Compound  Symmetry  System  Theory  Remark  Result  experimental value
ThOsO4Cl4  F-43m  -  r²SCAN+rVV10  -  net spin moment 0.00 μ_B/atom  -
GeO2(001) slab  I41/amd  11.4 Å thick film  PBE+D3(BJ)  -  work function φ 6.62 eV  GeO2 (rutile, P42/mnm): work function = 5.5 eV
KCuCl3  Cmcm  -  r²SCAN+rVV10  -  net spin moment 0.00 μ_B/atom  -
HfLi2O4Ta  I-4m2  -  r2SCAN meta-GGA  -  modulus of rigidity 104 GPa; elastic modulus 265 GPa  -
TaMo2Ge3Si3  P4/nmm  -  DFT (PBE)  -  formation energy -0.31 eV per atom  -
C2Th  I4/mmm  -  vdW-DF3-opt2  -  net spin moment 0.00 μ_B/atom  -
wurtzite MgO  -  biaxially strained by +0.75% in the (0001) plane  DFT (PBE)  -  static k value 6.2  unstrained MgO (cubic, Fm-3m): static permittivity = 9.65 (298 K)
Hg3STe2  C2  -  r²SCAN+rVV10  -  formation energy -0.16 eV per atom  -
C2Re  P63/mmc  -  DFT (PBEsol)  -  lowest optical-branch frequency at the BZ center (negative for an imaginary mode) -65.23 cm⁻¹  -
CoCu2O3  Cmc21  -  r2SCAN meta-GGA  -  largest site-resolved magnetic moment 2.56 μB; magnetization 0.00 T; magnitude of the spin polarisation of the Fermi-level density of states 0.0 %; magnetic energy difference ΔE = E_other − E_FM (lowest-energy other order) -4.2 meV per magnetic atom  -
cubic F2Sr  -  at a pressure of 12 GPa  DFT (PBEsol)  without LO-TO splitting  highest optical phonon frequency at Γ 345 cm⁻¹  F2Sr (fluorite, Fm-3m) at ambient pressure: highest zone-centre phonon = 383 cm⁻¹ (300 K)
GeN2Zn  P-4m2  -  HSE06 hybrid DFT  -  calculated band-gap energy 2.50 eV  GeN2Zn (Pna21): band gap = 3.3 eV (approximate value)
Hg2MoO4·H2O  P21  -  r2SCAN meta-GGA  -  calculated band-gap energy 2.85 eV  -
LaRu2Si2  I4/mmm  -  r²SCAN+rVV10  -  net spin moment 0.00 μ_B/atom  -
BePt  P213  -  r2SCAN meta-GGA  -  net spin moment 0.00 μ_B/atom  -
chalcopyrite As2GeZn  -  -  PET-OMAD-S (machine-learned potential)  -  single-crystal elastic constant C44 47.28 GPa; ν_H 0.263; polycrystalline longitudinal elastic wave velocity v_l 4.636 km s⁻¹; transverse sound velocity v_t of the polycrystalline aggregate 2.630 km s⁻¹; Θ_D (elastic) 308.6 K  transverse speed of sound = 2.73 km/s, Debye temperature = 263 K (from elastic constants)
CNNaO  R3m  -  GLLB-SC  -  directional harmonic mean hole mass ⟨1/m_h*⟩⁻¹ 2.275 m0  -
Al2AsInP2  P3m1  -  PET-OMat-S (machine-learned potential)  -  arithmetic mean of the Voigt and Reuss shear moduli 37.63 GPa; Young's modulus (Voigt–Reuss–Hill average) 95.45 GPa; single-crystal elastic constant C11 124.6 GPa; single-crystal elastic constant C12 43.97 GPa; single-crystal elastic constant C13 35.91 GPa; single-crystal elastic constant C33 136.7 GPa  -
CNNbZr  P3m1  -  DFT (PBEsol)  -  density 7.650 g/cm³; average nearest-neighbor distance 2.229 angstrom; lattice constant a 3.120 angstrom; c-axis length 5.412 angstrom; average distance from the Zr site to its 6 nearest neighbors 2.286 angstrom  -
ZnZr  Pm-3m  -  r²SCAN+rVV10  -  formation energy -0.33 eV per atom  -
F8MnNi  C2/m  -  r²SCAN+U  -  calculated band-gap energy 0.00 eV  -
KAgPdF6  P3m1  -  r2SCAN meta-GGA  -  density 5.06 g/cm³; energy relative to competing phases 27 meV per atom; cohesion energy 3.31 eV per atom  -
NiSSe  Pmn21  -  r2SCAN meta-GGA  -  formation energy -0.35 eV per atom  -
tetragonal LaC2  I4/mmm  +2% biaxial strain in the (001) plane  rev-vdW-DF2  -  calculated band-gap energy 0.00 eV  unstrained LaC2 (tI6 (CaC2 type), I4/mmm): band gap = 0 eV (a metal, no gap)